First-principles data

Na2Al2Po3Te (space group Fmm2, #42) | PET-MAD-S 1.6 (machine-learned potential) | unit cell volume: 1004 Å³ | number of atoms in the cell: 32